First-principles data

[r²SCAN] V2Pd3Pt (space group Pmm2): V 3d PDOS at EF (states/eV/V atom) = 1.01, Pd 4d PDOS at EF (states/eV/Pd atom) = 0.25, Pt 5d PDOS at EF (states/eV/Pt atom) = 0.24
[r²SCAN] NiRu5Al6 (space group Immm): Ni 3d PDOS at EF (states/eV/Ni atom) = 0.51, Ru 4d PDOS at EF (states/eV/Ru atom) = 1.22, Al 3p PDOS at EF (states/eV/Al atom) = 0.14
[r²SCAN] CaIn2Sn2 (space group Cmcm): Ca 3d PDOS at EF (states/eV/Ca atom) = 0.37, In 5s PDOS at EF (states/eV/In atom) = 0.16, In 5p PDOS at EF (states/eV/In atom) = 0.31, Sn 5s PDOS at EF (states/eV/Sn atom) = 0.081, Sn 5p PDOS at EF (states/eV/Sn atom) = 0.54
[r²SCAN] Pd12PtZn3 (space group P4/mmm): Pd 4d PDOS at EF (states/eV/Pd atom) = 1.31, Pt 5d PDOS at EF (states/eV/Pt atom) = 1.74, Zn 3d PDOS at EF (states/eV/Zn atom) = 0.015
[r²SCAN] Ti3MnRu4 (space group P4/mmm): Ti 3d PDOS at EF (states/eV/Ti atom) = 0.32, Mn 3d PDOS at EF (states/eV/Mn atom) = 0.44, Ru 4d PDOS at EF (states/eV/Ru atom) = 0.36
[r²SCAN] CaCuIn3 (space group I4mm): Ca 3d PDOS at EF (states/eV/Ca atom) = 0.33, Cu 3d PDOS at EF (states/eV/Cu atom) = 0.084, In 5s PDOS at EF (states/eV/In atom) = 0.053, In 5p PDOS at EF (states/eV/In atom) = 0.41
[r²SCAN] Zr5Cr (space group C2/m): Zr 4d PDOS at EF (states/eV/Zr atom) = 1.23, Cr 3d PDOS at EF (states/eV/Cr atom) = 0.52
[r²SCAN] LaScMg4 (space group F-43m): La 5d PDOS at EF (states/eV/La atom) = 1.42, La 4f PDOS at EF (states/eV/La atom) = 0.19, Sc 3d PDOS at EF (states/eV/Sc atom) = 2.40